Simulation summary

r2SCAN+rVV10 gives Ca3(TeO3)2Br2 (space group No. 12) a unit cell volume (26 atoms) of 528.3 Å³.
PBEsol predicts that Na5HCl3F (space group No. 8) has a unit cell volume of 374.2 Å³ and a number of atoms in the cell of 20.
r2SCAN predicts that layered perovskite distrontium ruthenate has a unit cell volume of 191.9 Å³ and a number of formula units Z of 2.
r2SCAN+U predicts that KFeO(CO3) (space group No. 62) has a unit cell volume of 353.6 Å³ and a number of formula units Z of 4.
r2SCAN+D3(BJ) predicts that LaAuSn (space group P63mc) has a unit cell volume (6 atoms) of 155.1 Å³.
MACE-MPA-0 (machine-learned potential) predicts that Zr4C3N (space group Pm-3m) has a unit cell volume (8 atoms) of 103.0 Å³.
PBE gives InAlN2 (space group No. 156) a unit cell volume of 52.97 Å³, a number of formula units Z of 1 and a volume per atom of 13.24 Å³.
r2SCAN+U predicts that Tl2CoF4 (space group No. 12) has a unit cell volume of 234.6 Å³ and a number of formula units Z of 2.
r2SCAN+rVV10 gives La4Bi4O3S8F (space group No. 121) a unit cell volume of 888.0 Å³, a number of formula units Z of 2 and a volume per atom of 22.20 Å³.
PBEsol gives Cs2ThAu2Te4 (space group No. 12) (remark: doubtful) a unit cell volume (Z = 2) of 663.9 Å³.
LDA gives Cd2Si2P3As (space group No. 5) a unit cell volume of 336.3 Å³ and a number of formula units Z of 2.
PET-OMAD-S (machine-learned potential) predicts that AgCd2GaTe4 (space group No. 121) has a unit cell volume (Z = 2) of 513.4 Å³.
PET-MAD-S 1.6 (machine-learned potential) predicts that Ti2MoGa2 (space group No. 12) has a unit cell volume of 155.2 Å³, a number of formula units Z of 2 and a volume per atom of 15.52 Å³.
r2SCAN+rVV10 predicts that AgZn2InSe4 (space group No. 82) has a unit cell volume (Z = 2) of 397.0 Å³ and a volume per atom of 24.81 Å³.
MACE-MPA-0+D3(BJ) (machine-learned potential) predicts that Hg2ZnSTe2 (space group P3m1) has a unit cell volume of 179.7 Å³ and a number of atoms in the cell of 6.
r2SCAN predicts that Ta2Ru3 (space group I4/mmm) has a unit cell volume (10 atoms) of 156.1 Å³.
r2SCAN gives LiSc2Ga3 (space group No. 194) a unit cell volume (12 atoms) of 212.0 Å³ and a volume per atom of 17.67 Å³.
r2SCAN predicts that shandite-type Ni3Tl2S2 has a unit cell volume (hexagonal axes) of 362.5 Å³ and a number of atoms in the cell of 21.
AM05 predicts that RuRh (space group No. 5) has a unit cell volume of 158.8 Å³ and a number of atoms in the cell of 12.
PBE+D3(BJ) gives wurtzite cadmium selenide a unit cell volume of 114.2 Å³ and a number of formula units Z of 2.
r2SCAN gives CmC2 (space group No. 63) a unit cell volume (12 atoms) of 155.6 Å³ and a volume per atom of 12.97 Å³.
r2SCAN gives rock salt beryllium oxide a unit cell volume of 47.40 Å³, a number of formula units Z of 4 and a volume per atom of 5.925 Å³.
rigid-ion Morse (force field) gives titanium orthosilicate (space group No. 65) a unit cell volume (12 atoms) of 112.4 Å³.
PET-OMat-S (machine-learned potential) gives WRh2Cu (space group No. 139) a unit cell volume (Z = 2) of 111.5 Å³.
r2SCAN gives IrCu2 (space group P-3m1) a unit cell volume (3 atoms) of 38.13 Å³.
PET-OMat-S+D3(BJ) (machine-learned potential) predicts that Lu2CdS4 (space group Fd-3m) has a unit cell volume of 1329 Å³, a number of atoms in the cell of 56 and a volume per atom of 23.73 Å³.
r2SCAN predicts that spinel CoNi2O4 (space group Fd-3m) has a unit cell volume (56 atoms) of 540.3 Å³.
r2SCAN+rVV10 predicts that Ru3Se5F2 (space group No. 4) has a unit cell volume of 1391 Å³, a number of formula units Z of 8 and a volume per atom of 17.39 Å³.
r2SCAN gives TiNbMoAl (space group No. 216) a unit cell volume (Z = 4) of 261.6 Å³.
SevenNet-l3i5 (machine-learned potential) predicts that PbCd4Te5 (space group No. 12) has a unit cell volume (20 atoms) of 600.1 Å³ and a volume per atom of 30.01 Å³.
PBE predicts that ZrIrSi3 (space group No. 107) has a unit cell volume (Z = 2) of 162.3 Å³.
r2SCAN predicts that WMoC2 (space group No. 174) has a unit cell volume of 132.8 Å³ and a number of formula units Z of 3.